{"formula": "Ru2Cu4Al5In3", "sg": "C2", "xc": "PET-OMat-S (machine-learned potential)", "volume of the conventional unit cell (28 atoms) [Å³]": 463.2}
{"formula": "B4As3N", "sg": "P-43m", "xc": "DFT (LDA)", "volume of the conventional unit cell [Å³]": 88.68, "number of atoms in the cell": 8}
{"formula": "BiInLi2Cl6", "sg": "R-3", "xc": "SevenNet-l3i5 (machine-learned potential)", "volume of the conventional unit cell (hexagonal axes, 30 atoms) [Å³]": 890.5}
{"formula": "WZrSi2", "sg": "Pmc21", "xc": "DFT (PBE)", "volume of the conventional unit cell (Z = 2) [Å³]": 127.3, "volume per atom [Å³]": 15.92}
{"formula": "Co3Cu5", "sg": "Pmm2", "xc": "hybrid DFT (HSE06)", "volume of the conventional unit cell [Å³]": 96.86, "number of formula units Z": 1}
{"formula": "SnTa2", "sg": "I4/mmm", "xc": "hybrid DFT (HSE06)", "volume of the conventional unit cell [Å³]": 113.4, "number of formula units Z": 2}
{"formula": "Sr4AsBiO", "sg": "I4mm", "xc": "HISS", "volume of the conventional unit cell [Å³]": 415.7, "number of formula units Z": 2}
{"formula": "Al7KSi2F30", "sg": "C2/c", "xc": "DFT (r2SCAN)", "volume of the conventional unit cell (Z = 4) [Å³]": 1763, "volume per atom [Å³]": 11.02}
{"formula": "PdCo7", "sg": "Fm-3m", "xc": "DFT (r2SCAN)", "volume of the conventional unit cell (Z = 4) [Å³]": 366.7}
{"formula": "TiScP", "sg": "Pnma", "xc": "DFT (r2SCAN)", "volume of the conventional unit cell (Z = 4) [Å³]": 199.9, "volume per atom [Å³]": 16.66}
{"formula": "W2P3", "sg": "P6_3/mmc", "xc": "rVV10", "volume of the conventional unit cell [Å³]": 168.4, "number of formula units Z": 2}
{"formula": "Ni4SiGe3", "sg": "Pm", "xc": "PET-OMat-S (machine-learned potential)", "volume of the conventional unit cell (8 atoms) [Å³]": 106.1, "volume per atom [Å³]": 13.27}
{"formula": "GeS", "sg": "Amm2", "xc": "rev-vdW-DF2", "volume of the conventional unit cell (Z = 6) [Å³]": 256.1}
{"formula": "Li2MgIn", "sg": "Fm-3m", "xc": "DFT (r2SCAN)", "volume of the conventional unit cell (16 atoms) [Å³]": 297.3, "volume per atom [Å³]": 18.58}
{"formula": "TiHf2O6", "sg": "P-3m1", "xc": "CHGNet 0.3.0 (machine-learned potential)", "volume of the conventional unit cell (Z = 1) [Å³]": 93.94}
{"formula": "Y2Ni4AlGe3", "sg": "P-4m2", "xc": "hybrid DFT (HSE06)", "volume of the conventional unit cell (Z = 1) [Å³]": 157.5, "volume per atom [Å³]": 15.75}
{"formula": "HfMgAs2", "sg": "R-3m", "xc": "DFT (PBEsol)", "volume of the conventional unit cell (hexagonal axes, Z = 3) [Å³]": 240.7, "volume per atom [Å³]": 20.06}
{"formula": "NiCu3Se4", "sg": "P-43m", "xc": "MACE-MPA-0 (machine-learned potential)", "volume of the conventional unit cell [Å³]": 173.4, "number of atoms in the cell": 8}
{"formula": "In2Pd3Ba", "sg": "P6/mmm", "xc": "DFT (r2SCAN)", "volume of the conventional unit cell (Z = 1) [Å³]": 132.1}
{"formula": "MnSrF5", "sg": "C2/c", "xc": "r²SCAN+U", "volume of the conventional unit cell [Å³]": 450.2, "number of formula units Z": 4}
{"formula": "Ga3PtRu2", "sg": "P4/mmm", "xc": "DFT (PBEsol)", "volume of the conventional unit cell [Å³]": 82.36, "number of formula units Z": 1}
{"formula": "ZrNbMn2", "sg": "P4/mmm", "xc": "DFT (PBEsol)", "volume of the conventional unit cell (Z = 1) [Å³]": 58.64, "volume per atom [Å³]": 14.66}
{"formula": "PbSrSO6", "sg": "P312", "xc": "DFT (PBEsol)", "volume of the conventional unit cell (9 atoms) [Å³]": 120.6}
{"formula": "Nb2Fe2YCa2NaO12", "sg": "Cc", "xc": "r²SCANh", "volume of the conventional unit cell [Å³]": 929.6, "number of formula units Z": 4}